Compound	Space group	Case	Method	Remark	Result	observed
(10-1) Cu₄Ga₃AlSe₈ surface	No. 1	terminated by Cu₂Ga₂Se₄ over Cu₂GaAlSe₄, from the bulk band edges	r2SCAN	-	conduction band minimum below the vacuum level 4.3 eV	-
TiPd₂Au₆	No. 12	-	r2SCAN	-	unscreened Drude plasma frequency ħω_p 3.85 eV; minimum principal-axis bare plasma energy ħω_p,min 3.78 eV; −Re(ε)/Im(ε) at a wavelength of 633 nm 0.15; percentage of solar radiation absorbed by an opaque slab 36 %; T_vis of a 10 nm film 13 %; spectral extent of optical hyperbolicity 0.00 eV	-
CaLuAgS₃	No. 12	-	r2SCAN	-	r²SCAN bandgap excluding SOC 1.04 eV	-
CdSnS2	P4/mmm	Ga substituting for Sn, 1 in 8	vdW-DF-C09	-	density of states within about 0.4 eV of the Fermi energy 0.184 states/eV per atom	-
AuZn7	Fm-3m	-	r2SCAN	-	ħω_p 8.84 eV; root-mean-square Fermi velocity 11.8 ×10⁵ m/s; ρ0λ product 8.07 ×10⁻¹⁶ Ω m²	-
Bi₂TeSe₂	No. 160	-	r²SCAN+rVV10	-	maximum phonon wavenumber 172 1/cm; highest zone-centre LO frequency 171 1/cm; average phonon frequency ⟨ω⟩ 94 1/cm; Debye temperature from the mean phonon frequency 181 K; largest gap in the phonon spectrum 0 1/cm; ZPVE 17.5 meV atom⁻¹	-
Ta₂MoTe₂S₄	No. 156	-	HSE06	-	calculated bandgap energy 0.0 eV	-
GaSnBi₂	No. 123	-	r²SCAN+rVV10	-	ħω_p 8.08 eV; root-mean-square Fermi velocity 11.8 ×10⁵ m/s; ρ0λ product 9.40 ×10⁻¹⁶ Ω m²; minimum plasma energy ħω_p 7.53 eV; maximum plasma energy ħω_p 8.35 eV; resistivity scaling figure of merit ρλ for the best axis 9.07 ×10⁻¹⁶ Ω m²	-
NaCd₂AlS₄	No. 121	on the lattice of NaMg2AlS4	vdW-DF3-opt2	-	calculated bandgap energy 2.0 eV	-
Cs₃VBr₆	No. 167	-	r²SCAN+U+rVV10	-	NV (300 K) 8.5e+20 per cm³; ΔE to next VB (same spin) 0.00 eV; E_VBM − E_VBM(opposite spin) 0.30 eV	-
Sc2MnRh5B2	P4/mbm	-	r2SCAN	-	N(EF) 0.36 per eV per atom	-
Sr₂CrTaO₆	No. 87	-	Hartree-Fock	not the ground state	maximum atom-resolved spin moment 2.734 μB	-
BaMgPd₂	No. 166	-	r2SCAN	-	unscreened Drude plasma frequency ħω_p 4.21 eV; minimum principal-axis bare plasma energy ħω_p,min 2.98 eV; lowest plasmon energy 6.13 eV; percentage of solar radiation absorbed by an opaque slab 45 %; T_vis of a 10 nm film 44 %; spectral extent of optical hyperbolicity 0.00 eV	-
Ca₅VO₆	No. 12	at 600 K	r²SCAN+U	-	a-axis lattice thermal conductivity 8.5 W m-1 K-1; lattice thermal conductivity along the b axis 8.2 W m-1 K-1; lattice part of the thermal conductivity along c 8.6 W m-1 K-1	-
Y₂TaPt₄Si₃	No. 115	-	r2SCAN	-	calculated bandgap energy 0.0 eV	-
Mg8Pt4B	Fd-3m	-	r2SCAN	-	imaginary part of the dielectric constant due to interband transitions at 0.5 eV 94; imaginary part of the dielectric constant due to interband transitions at 0.75 eV 94; imaginary part of the dielectric constant due to interband transitions at 1 eV 61; imaginary part of the dielectric constant due to interband transitions at 1.25 eV 32; imaginary part of the dielectric constant due to interband transitions at 1.5 eV 28; imaginary part of the dielectric constant due to interband transitions at 2 eV 20	-
Nb2VSn	P42/mmc	-	r2SCAN	-	ρλ product along the least favorable axis 18.1 ×10⁻¹⁶ Ω m²	-
silicon diselenide	No. 14	Va_Si, site 4e at 0.36 0.2 0.36	r²SCAN+rVV10 with HSE06 band edges	further charges may be stable	zero-phonon line energy E_ZPL for capture of an electron by the defect with charge 0 1.64 eV; E_rel (e⁻ capture at q = 0) 1.12 eV; mean phonon energy Eph for capture of an electron by the 0 charge state 24 meV; classical energy barrier to non-radiative electron capture by the defect in charge state 0 0.06 eV	-
ZnCdGa2O5	R3m	1 + 1 superlattice	r2SCAN	-	ρ 6.233 g/cm3; mean nearest-neighbour distance 1.993 Å; lattice constant a 3.231 Å; unit-cell parameter c 35.11 Å; average nearest-neighbor distance around Cd (CN = 4) 2.156 Å; average nearest-neighbor distance around Zn (CN = 4) 1.972 Å	-
arsenic(III) selenide	No. 62	Va_Se, site 4c at 0.21 0.25 0.31, in the growth that favours it most	r²SCAN+rVV10 with HSE06 band edges	further charges may be stable; The perfect crystal gains by a distortion that a defect or a carrier set off in another calculation, so it is probably unstable at 0 K, and these numbers are for the undistorted form; From another starting structure this defect rearranged the whole cell, so a lower form exists, its energies are upper limits, and its levels may be wrong	formation energy with the Fermi level at midgap 0.70 eV	-
Ti₄PdIn	No. 123	-	r2SCAN	-	C11 202 GPa; C12 84.9 GPa; C13 113 GPa; C33 137 GPa; C44 94.9 GPa; C66 64.5 GPa	-
TlAgTe₃	No. 15	-	r²SCAN+rVV10	-	energy above hull (E_hull) 52 meV atom⁻¹; crystal binding energy relative to isolated atoms 2.70 eV atom⁻¹; ρ 7.23 g/cm3; DFT+SOC formation energy -0.068 eV atom⁻¹	-
SrCa₅	No. 123	-	r2SCAN	-	mean Bader atomic volume of strontium 34.7 Å^3; mean Bader atomic volume of calcium 47.1 Å^3	-
copper barium tin sulfide	No. 20	-	r2SCAN	-	ρ 4.37 g/cm3; energy above the convex hull of competing phases 31 meV atom⁻¹; crystal binding energy relative to isolated atoms 4.05 eV atom⁻¹	BaCu2SnS4 (trigonal, P31): density 4.582 g/cm³ (X-ray density from lattice parameters)